Pt9Cu3B5 [P-62m] by r2SCAN meta-GGA -> interband ε2 (0.5 eV) 39, interband ε2 (0.75 eV) 46, interband ε2 (1 eV) 49, interband ε2 (1.25 eV) 50, interband ε2 (1.5 eV) 29, interband ε2 (2 eV) 20
Sc3Cu3Ga8 [Immm] by r2SCAN meta-GGA -> interband ε2 (0.5 eV) 55, interband ε2 (0.75 eV) 38, interband ε2 (1 eV) 39, interband ε2 (1.25 eV) 36, interband ε2 (1.5 eV) 32, interband ε2 (2 eV) 30